| Formula | Symmetry | Functional | Result |
|---|---|---|---|
| Ni8In2As | P4/mmm | r²SCAN | average atomic basin volume of nickel from Bader analysis 12.1 Å^3; average atomic basin volume of indium from Bader analysis 14.3 Å^3; average atomic basin volume of arsenic from Bader analysis 14.7 Å^3 |
| Ti2RhGa | F-43m | r²SCAN | mean net atomic charge of Ti from Bader analysis 1.05 e; mean net atomic charge of Rh from Bader analysis -1.66 e; mean net atomic charge of Ga from Bader analysis -0.44 e |
| Cu2Ti3V(PO4)6 | P1 | r2SCAN+U | calculated bandgap energy 0.00 eV |
| ZrAu3Zn2 | P-3m1 | r²SCAN | real part of the dielectric constant at a wavelength of 633 nm -5.2; ε_2 at 633 nm 18 |